DFT results

According to RPBE, the (111) surface of PtGaSn (F-43m) has a *CH3 adsorption energy ΔE from RPBE of 0.74 eV.